* MoSc2 in C2/m, #12: r2SCAN single-crystal elastic constant C44 45.2 GPa, single-crystal elastic constant C55 40.8 GPa, single-crystal elastic constant C66 43.2 GPa, single-crystal elastic constant C15 -9.2 GPa, single-crystal elastic constant C25 -3.9 GPa, single-crystal elastic constant C35 20.6 GPa
* Sn4Rh4Sr3 in I-43m, #217: r2SCAN ωp 2.28 eV, root mean square (RMS) electron velocity on the Fermi surface 3.28 ×10⁵ m/s, product of electrical resistivity ρ and carrier mean free path λ 33.4 ×10⁻¹⁶ Ω m²
* HgCuAgSiSe4 in I-4, #82: HSE06 with spin–orbit coupling Seebeck coefficient S of the undoped material at 600 K -488 uV/K, Seebeck coefficient S of the undoped material at 900 K -319 uV/K
* NaGe3P3 in Pmc21, #26: HSE06 electronic dielectric constant 8.13, index of refraction 2.85, Δn 0.576, electronic zero-frequency reflectivity R(0) 0.231, electronic polarizability volume 26.8 Å³ per formula unit